rhombohedral Ge5Si2 in R3m by SevenNet-l3i5 (machine-learned potential) => cell volume V (hexagonal axes, 42 atoms) 951.7 Å³
cubic BaBi3 in Pm-3m by r²SCAN => unit cell volume (Z = 1) 136.4 Å³, volume per atom 34.09 Å³
monoclinic Au3InPb in P2_1/c by r²SCAN => conventional cell volume (20 atoms) 452.6 Å³
orthorhombic ZrO2 in Pca2_1 by GGA-PBE (remark: doubtful) => unit cell volume 139.2 Å³, number of formula units Z 4, volume per atom 11.60 Å³
NdFeO3 perovskite by HSE => unit cell volume 237.0 Å³, number of atoms in the cell 20
Re3MoO12 in Im-3m by DFT-LDA => unit-cell volume (32 atoms) 423.3 Å³, volume per atom 13.23 Å³
HfTiO4 in I41md by GGA-PBEsol => volume of the conventional unit cell 273.6 Å³, number of atoms in the cell 24
orthorhombic Hf3CN2 in Immm by GGA-PBEsol => volume of the conventional unit cell (Z = 2) 139.5 Å³
tetragonal RuRh3Al4 in P4/mmm by GGA-PBEsol => unit-cell volume (Z = 1) 105.0 Å³, volume per atom 13.12 Å³
rhombohedral SnSc6Te10 in R-3m by r²SCAN+D3(BJ) => cell volume V (hexagonal axes, Z = 3) 1540 Å³
cubic PtCu in P2_13 by WC => unit cell volume 108.9 Å³, number of atoms in the cell 8
orthorhombic BaZrF6 in Cmme by r²SCAN => unit cell volume (32 atoms) 479.7 Å³, volume per atom 14.99 Å³
tetragonal CuO in P4_2/mmc by DFT-LDA => unit-cell volume 41.99 Å³, number of atoms in the cell 4, volume per atom 10.50 Å³
NiPtZn2 in Pnma by r²SCAN+rVV10 => volume of the conventional unit cell (32 atoms) 408.6 Å³
tetragonal BaEu4Mg in P4/mmm by GGA-PBEsol => conventional cell volume (6 atoms) 230.1 Å³
TiSnPt2Se8 in P2/m by optB88-vdW => conventional cell volume 283.4 Å³, number of atoms in the cell 12
orthorhombic SrO2 in Immm by r²SCAN+rVV10 => unit cell volume (6 atoms) 90.00 Å³
TiTaSiGe in Pmm2 by GGA-PBEsol => unit cell volume (8 atoms) 123.7 Å³, volume per atom 15.46 Å³
hexagonal Ca3BPO3 in P6_3/mmc by r²SCAN => unit cell volume 262.3 Å³, number of formula units Z 2
orthorhombic Li3NbSe2Te2 in Cmm2 by HISS => conventional cell volume 541.3 Å³, number of formula units Z 2, volume per atom 33.83 Å³
ErCo2Pb7 in I4/mmm by GGA-PBE => unit cell volume (Z = 2) 512.6 Å³
tetragonal Nb5Te2 in I4/mmm by vdW-DF-C09 => unit cell volume (Z = 2) 290.8 Å³, volume per atom 20.77 Å³
lapieite (CuNiSbS3) by r²SCAN+rVV10 => cell volume 440.2 Å³, number of atoms in the cell 24
monoclinic Sn2HfGeN4 in Cm by r²SCAN-L => unit-cell volume (16 atoms) 247.7 Å³